Crystal & Symmetry & System & Theory & Surface energy [J/m²] \\
\hline
W2B3 & Imm2 & (100) surface, 12.1 Å film & PET-OMAD-S (machine-learned potential) & 3.5 \\
BCuPt2 & P6_3/mmc, hexagonal & (20-23) surface plane & r²SCAN & 1.4 \\